DFT results

La2YLuO6 [P3m1] by DFT (PBE) => volume of the conventional unit cell (10 atoms) 150.7 Å³
CoB2O3F2 [Cmc2_1] by r²SCAN+U+rVV10 => volume of the conventional unit cell 308.5 Å³, number of atoms in the cell 32
TaNb3Sb4 [Pmm2] by DFT (PBE) => volume of the unit cell 174.6 Å³, number of formula units Z 1, volume per atom 21.82 Å³
Au3AlSbBi [P2_1/m] by DFT (PBEsol) => unit cell volume (12 atoms) 257.5 Å³, volume per atom 21.46 Å³
(Se3S5)(Br2)2 [Cm] by r²SCAN+D4 => unit cell volume (Z = 2) 770.6 Å³
MnBe2P2 [P42/nmc] by r2SCAN meta-GGA => unit-cell volume 152.2 Å³, number of atoms in the cell 10
SmIr2Ge2 [I4/mmm] by HSEsol => volume of the unit cell (Z = 2) 179.8 Å³
In2GaSbAs2 [P3m1] by PET-MAD-S 1.6 (machine-learned potential) => unit cell volume 343.4 Å³, number of atoms in the cell 12
KLaZr2Se6 [P4/mmm] by r2SCAN meta-GGA => volume of the unit cell (Z = 1) 284.1 Å³, volume per atom 28.41 Å³
Ti3Ga4 [I4/mmm] by DFT (PBEsol) => volume of the unit cell (14 atoms) 219.5 Å³, volume per atom 15.68 Å³
CaAlLaGa [F-43m] by vdW-DF-C09 => conventional cell volume (16 atoms) 411.0 Å³, volume per atom 25.69 Å³
Ag6TcF12 [R-3] by r2SCAN meta-GGA => unit cell volume (hexagonal axes, Z = 3) 856.1 Å³, volume per atom 15.02 Å³
AgCdHgBSe4 [I-4] by HSE06 hybrid DFT => conventional cell volume (Z = 2) 383.9 Å³
tungsten mononitride [P6_3/mmc] by PET-OMat-S (machine-learned potential) => unit-cell volume 82.38 Å³, number of atoms in the cell 8
YbScSi2 [Amm2] by MACE-MPA-0 (machine-learned potential) => unit cell volume (Z = 2) 162.0 Å³, volume per atom 20.25 Å³
PtCu [P3m1] by DFT-LDA => unit cell volume 78.22 Å³, number of formula units Z 3